Within r2SCAN+rVV10, Ba2N2Te [C2/m] is found to have a theoretical least direct gap of 0.73 eV and a theoretical band gap with spin-orbit coupling of 0.49 eV.
orthorhombic WNb₂O₈ [Pmn2₁] was studied in HSE06, where its theoretical least direct gap equals 4.09 eV.
monoclinic UCa₃O₆ [P2₁/c] was studied in HSE06, where its theoretical least direct gap equals 4.10 eV, its theoretical band gap with spin-orbit coupling equals 3.79 eV and its theoretical least direct gap with spin-orbit coupling equals 3.83 eV.
Within HSE06, trigonal Co₂PbCs₃F₉ [P3̄m1] is found to have a theoretical least direct gap of 5.20 eV and a theoretical band gap with spin-orbit coupling of 5.08 eV.
monoclinic EuCs₃F₇ [Cm] was studied in HSE06, where its theoretical least direct gap equals 0.85 eV.
Within HSE06, tetragonal CrFe₂O₄ [P4₁] is found to have a theoretical least direct gap of 2.78 eV.
monoclinic C₁₆H₆F₄N₄ [P2₁/c] was studied in HSE06, where its theoretical least direct gap equals 3.53 eV and its theoretical band gap with spin-orbit coupling equals 3.53 eV.
tetragonal In₂CuAsTe₂ [I4̄m2] was studied in r2SCANh, where its theoretical least direct gap equals 0.63 eV, its density equals 5.84 g/cm³ and its energy above competing phases equals 3 meV/atom.
orthorhombic ZnCaK₂As₂ [Ibam] was studied in HSE06, where its theoretical least direct gap equals 1.88 eV and its theoretical band gap with spin-orbit coupling equals 1.57 eV.
trigonal WHfSrO₆ [P3̄1c] was studied in HSE06, where its theoretical least direct gap equals 5.11 eV, its theoretical band gap with spin-orbit coupling equals 4.95 eV and its theoretical least direct gap with spin-orbit coupling equals 5.00 eV.
Within HSE06, monoclinic Cr₄NiZnO₈ [Cm] is found to have a theoretical least direct gap of 3.90 eV.
C8H16N4S2 [P-1] was studied in r2SCAN+rVV10, where its theoretical least direct gap equals 1.60 eV.
Within HSE06, rhombohedral Ba₂MgB₂O₆ [R3̄m] is found to have a theoretical least direct gap of 6.61 eV.
Within HSE06, monoclinic CaAg₂Se₂O₆ [C2/m] is found to have a theoretical least direct gap of 3.71 eV and a theoretical band gap with spin-orbit coupling of 3.58 eV.
monoclinic InBi₂S₄I [C2/m] was studied in HSE06, where its theoretical least direct gap equals 2.14 eV, its theoretical band gap with spin-orbit coupling equals 1.61 eV and its theoretical least direct gap with spin-orbit coupling equals 1.65 eV.
Within HSE06, monoclinic CrP₂O₇ [P2₁/c] is found to have a theoretical least direct gap of 1.93 eV.
Cs2Y2Te3Se [P3m1] was studied in HSE06, where its theoretical least direct gap equals 2.64 eV, its theoretical band gap with spin-orbit coupling equals 1.55 eV and its theoretical least direct gap with spin-orbit coupling equals 2.32 eV.
orthorhombic TaHfCe₂N₅ [Cmc2₁] was studied in HSE06, where its theoretical least direct gap equals 0.78 eV.
Within HSE06, KCuZrTeSe2 [Cmcm] is found to have a theoretical least direct gap of 0.45 eV and a theoretical band gap with spin-orbit coupling of 0.35 eV.
ThVO4 [P21/c] was studied in HSE06, where its theoretical least direct gap equals 2.65 eV, its density equals 7.39 g/cm³ and its energy above competing phases equals 73 meV/atom.
rhombohedral ordered Cs₀.₅Rb₀.₅GaBr₄ [R3̄] was studied in HSE06, where its theoretical least direct gap equals 4.93 eV, its theoretical band gap with spin-orbit coupling equals 4.77 eV and its theoretical least direct gap with spin-orbit coupling equals 4.77 eV.
Within HSE06, orthorhombic HgNH₂Cl [Pmma] is found to have a theoretical least direct gap of 3.98 eV, a theoretical band gap with spin-orbit coupling of 3.87 eV and a theoretical least direct gap with spin-orbit coupling of 3.97 eV.
AgGaP2S6 [Pbca] was studied in HSE06, where its theoretical least direct gap equals 3.33 eV and its theoretical band gap with spin-orbit coupling equals 3.32 eV.
triclinic Ti₈Zn₂CaO₁₉ [P1] was studied in HSE06, where its theoretical least direct gap equals 4.34 eV and its theoretical band gap with spin-orbit coupling equals 4.33 eV.